Calculated properties

We ran r2SCAN+rVV10 shifted to the HSE06 gap on orthorhombic Rb3PtO2 (Pnnm, no. 58) and found that its calculated onset above band gap is 0.06 eV, its onset of direct absorption at 10 per μm is 1.80 eV, its direct absorption at 589 nm is 0.78 per μm and its efficiency of an ideal solar cell 0.5 μm thick by direct absorption is 10.0 %. When triclinic C14H18Br2N2S2 (P-1, no. 2) is calculated with r2SCAN+rVV10 shifted to the HSE06 gap, the calculated onset above band gap is 0.10 eV, the onset of direct absorption at 10 per μm is 3.09 eV, the direct absorption at 589 nm is 0.00 per μm and the efficiency of an ideal solar cell 0.5 μm thick by direct absorption is 2.6 %. We ran r2SCAN+rVV10 shifted to the HSE06 gap on orthorhombic CsLa2CuTeS3 (Cmcm, no. 63) and found that its calculated onset above band gap is 0.88 eV, its onset of direct absorption at 10 per μm is 3.31 eV, its direct absorption at 589 nm is 0.00 per μm and its efficiency of an ideal solar cell 0.5 μm thick by direct absorption is 4.0 %. We ran r2SCAN shifted to the HSE06 gap on tetragonal AgCuIn2S4 (I-4, no. 82) and found that its calculated onset above band gap is 0.05 eV, its onset of direct absorption at 10 per μm is 2.53 eV, its direct absorption at 589 nm is 7.5 per μm and its efficiency of an ideal solar cell 0.5 μm thick by direct absorption is 31.6 %. We ran r2SCAN+rVV10 shifted to the HSE06 gap on tetragonal Fr2AuBr7 (I4/mmm, no. 139) and found that its calculated onset above band gap is 0.09 eV, its onset of direct absorption at 10 per μm is 2.11 eV, its direct absorption at 589 nm is 9.6 per μm and its efficiency of an ideal solar cell 0.5 μm thick by direct absorption is 20.9 %. We ran r2SCAN+U shifted to the HSE06 gap on Bi2MnInO6 (P1) and found that its calculated onset above band gap is 0.18 eV, its onset of direct absorption at 10 per μm is 4.14 eV, its direct absorption at 589 nm is 0.00 per μm and its efficiency of an ideal solar cell 0.5 μm thick by direct absorption is 8.1 %. When triclinic Ba10YBi9O30 (P-1, no. 2) is calculated with r2SCAN shifted to the HSE06 gap, the calculated onset above band gap is 0.39 eV, the onset of direct absorption at 10 per μm is 1.61 eV, the direct absorption at 589 nm is 34 per μm and the efficiency of an ideal solar cell 0.5 μm thick by direct absorption is 21.4 %. We ran r2SCAN+rVV10 shifted to the HSE06 gap on hexagonal La3AgSnSe7 (P6_3, no. 173) and found that its calculated onset above band gap is 0.37 eV, its onset of direct absorption at 10 per μm is 2.80 eV, its direct absorption at 589 nm is 0.00 per μm and its efficiency of an ideal solar cell 0.5 μm thick by direct absorption is 9.7 %. When monoclinic Na2PbPuSe4 (P2/m, no. 10) is calculated with r2SCAN+rVV10 shifted to the HSE06 gap, the calculated onset above band gap is 0.14 eV, the onset of direct absorption at 10 per μm is 1.73 eV, the direct absorption at 589 nm is 8.4 per μm and the efficiency of an ideal solar cell 0.5 μm thick by direct absorption is 19.0 %. When trigonal NaTlPuCl6 (P-31c, no. 163) is calculated with r2SCAN+rVV10 shifted to the HSE06 gap, the calculated onset above band gap is 0.15 eV, the onset of direct absorption at 10 per μm is 4.46 eV, the direct absorption at 589 nm is 3.7 per μm and the efficiency of an ideal solar cell 0.5 μm thick by direct absorption is 19.9 %. When RbNaTe5 (Cm) is calculated with r2SCAN+rVV10 shifted to the HSE06 gap, the calculated onset above band gap is 0.52 eV, the onset of direct absorption at 10 per μm is 1.33 eV, the direct absorption at 589 nm is 47 per μm and the efficiency of an ideal solar cell 0.5 μm thick by direct absorption is 9.6 %. We ran r2SCAN+U+rVV10 shifted to the HSE06 gap on tetragonal K2CoBr5 (I4mm, no. 107) and found that its calculated onset above band gap is 0.02 eV, its onset of direct absorption at 10 per μm is 0.72 eV and its efficiency of an ideal solar cell 0.5 μm thick by direct absorption is 18.7 %. We ran r2SCAN+U shifted to the HSE06 gap on SrVO(PO4) (C2/c) and found that its calculated onset above band gap is 0.34 eV, its onset of direct absorption at 10 per μm is 2.66 eV, its direct absorption at 589 nm is 0.00 per μm and its efficiency of an ideal solar cell 0.5 μm thick by direct absorption is 8.1 %. When triclinic KBr4 (P-1, no. 2) is calculated with r2SCAN+rVV10 shifted to the HSE06 gap, the calculated onset above band gap is 0.05 eV, the onset of direct absorption at 10 per μm is 2.79 eV, the direct absorption at 589 nm is 0.00 per μm and the efficiency of an ideal solar cell 0.5 μm thick by direct absorption is 8.0 %. We ran r2SCAN shifted to the HSE06 gap on orthorhombic LiSc2NbN4 (Fmm2, no. 42) and found that its calculated onset above band gap is 0.56 eV, its onset of direct absorption at 10 per μm is 2.91 eV, its direct absorption at 589 nm is 0.42 per μm and its efficiency of an ideal solar cell 0.5 μm thick by direct absorption is 13.1 %. When orthorhombic CsCoNpSe3 (Cmcm, no. 63) is calculated with r2SCAN+rVV10 shifted to the HSE06 gap, the calculated onset above band gap is 0.00 eV, the onset of direct absorption at 10 per μm is 0.86 eV, the direct absorption at 589 nm is 8.2 per μm and the efficiency of an ideal solar cell 0.5 μm thick by direct absorption is 26.9 %.